(110)-oriented Sr4RhAg2 surface (C2/m), 13.2 Å thick film by SOGGA → average DOS within approximately ±0.2 eV of the Fermi level 0.690 states/eV per atom